* Pd17In4Se4 (space group I4/m): DFT (r2SCAN) density ρ 10.23 g/cm³, ΔE vs. competing phases 21 meV/atom, cohesive energy 4.01 eV/atom, total DOS at the Fermi energy 0.48 per eV per atom
* CaNbO3 (space group P-1): DFT (r2SCAN) C24 0.1 GPa, C25 7.7 GPa, C26 2.4 GPa, C34 -6.0 GPa, C35 -21.1 GPa, C36 -2.2 GPa
* Y6FeI10 (space group P-1): r2SCAN+rVV10 electric field gradient (EFG) V_zz at iron nuclei -9.67 ×10²¹ V/m², EFG asymmetry parameter η at the Fe site 0.10
* RbBeCl3 (space group Cmc2_1), (0 1 0) surface, film thickness 6.9 Å: DFT (PBEsol) E_vac − E_VBM 6.75 eV